{"formula": "α-GaN", "case": "vacancy on the Ga sublattice paired with a F interstitial", "xc": "HSE06", "remark": "v_Ga–F_i can rearrange into a lower defect; F_i can rearrange into a lower defect", "complex binding energy for Fermi energy at the valence band edge (isolated defects minus complex) [eV]": 2.58, "complex binding energy for Fermi energy at mid-gap (isolated defects minus complex) [eV]": 1.89}
{"formula": "Na2ZnSiSe4", "sg": "#121", "xc": "DD-r2SCANH", "E_onset (α = 10 μm⁻¹) [eV]": 4.334, "R(589 nm) [%]": 14.10, "refractive index n (λ = 589 nm)": 2.203, "optical extinction coefficient at a wavelength of 589 nm": 0.000, "refractive index n (λ = 193 nm)": 2.401, "optical extinction coefficient at a wavelength of 193 nm": 1.276}
{"formula": "Ca6ZrSe2S6", "sg": "#225", "xc": "HISS+SOC", "computed direct band gap [eV]": 3.478, "hole effective mass mh* harmonically averaged over directions [mₑ]": 0.621, "modulus of rigidity (Hill average) [GPa]": 35.61, "E_Hill [GPa]": 87.08, "stiffness matrix element C11 [GPa]": 112.4, "stiffness matrix element C12 [GPa]": 22.37}
{"formula": "ordered Sn0.75Ge0.25O2", "sg": "#71", "case": "vanadium at the Sn position", "xc": "r2SCAN, against HSE06's band edges", "defect donor level below the conduction band edge [eV]": 1.52, "deepest defect transition level, from the nearer of the VBM and CBM [eV]": 1.36}
{"formula": "KYPaS4", "sg": "#74", "xc": "r2SCAN+rVV10", "absolute local spin moment on Pa including SOC [μB]": 0.85, "total spin magnetization with SOC [μB per formula unit]": 0.93}
{"formula": "monoclinic HfO2", "sg": "P21/c", "case": "vacancy of O next to interstitial H", "xc": "HSE06", "remark": "the atom fills the vacancy", "(+/3+) thermodynamic transition level above the valence band edge [eV]": 2.26, "(+/3+) thermodynamic transition level below the conduction band edge [eV]": 3.43, "(-/+) thermodynamic transition level above the valence band edge [eV]": 5.12, "(-/+) thermodynamic transition level below the conduction band edge [eV]": 0.56}
{"formula": "Mg(ClO3)2·2H2O", "sg": "#14", "xc": "r2SCAN+rVV10", "isochoric specific heat capacity (298 K) [J/g·K]": 0.996}
{"formula": "Sr3Au2Sn3", "sg": "#63", "xc": "r²SCAN", "computed band-gap energy [eV]": 0.00}
{"formula": "MgCd3ZnS3Se2", "sg": "#8", "case": "Cm-type order, 42% pairs of dissimilar atoms", "xc": "SevenNet-0 (machine-learned potential)", "E_rel (reference: Cm ordering, 37% unlike pairs) [meV atom⁻¹]": -13.58}
{"formula": "Ni5Pt7", "sg": "#12", "xc": "r²SCAN", "DOS at EF [per eV per atom]": 0.92}
{"formula": "CoPd2Au", "sg": "P4/mmm", "xc": "r²SCAN", "electric field gradient Vzz at Co [×10²¹ V/m²]": -5.48, "(Vxx − Vyy)/Vzz at the Co site": 0.00, "magnitude of the Co quadrupole coupling constant [MHz]": 55.7, "highest Co NQR frequency [MHz]": 11.9, "electric field gradient Vzz at Pd [×10²¹ V/m²]": 1.82, "(Vxx − Vyy)/Vzz at the Pd site": 0.00}
{"formula": "CaMgRh2Ge2", "sg": "#99", "xc": "r²SCAN", "Rh 4d orbital occupancy per atom": 8.5, "Rh 4d-band center vs. EF (occupied states) [eV]": -3.15, "Ge 4s orbital occupancy per atom": 1.6, "Ge 4s-band center vs. EF (occupied states) [eV]": -9.23, "Ge 4p orbital occupancy per atom": 3.3, "Ge 4p-band center vs. EF (occupied states) [eV]": -3.45}
{"formula": "TlSrMn2Br8", "sg": "#147", "xc": "HSE06", "computed single-spin-channel band gap [eV]": 5.44}
{"formula": "Ba2AmSnO6", "sg": "#225", "xc": "r²SCAN", "effective mass of electrons [mₑ]": 1.40}
{"formula": "GaBN2", "sg": "P21", "xc": "r²SCAN", "cell volume per atom [Å³/atom]": 9.9}
{"formula": "Zr4FeCoP2", "sg": "#6", "xc": "r²SCAN", "electric field gradient Vzz at Fe [×10²¹ V/m²]": 4.56, "(Vxx − Vyy)/Vzz at the Fe site": 0.17, "electric field gradient Vzz at Co [×10²¹ V/m²]": 1.41, "(Vxx − Vyy)/Vzz at the Co site": 0.91, "magnitude of the Co quadrupole coupling constant [MHz]": 14.3, "highest Co NQR frequency [MHz]": 2.80}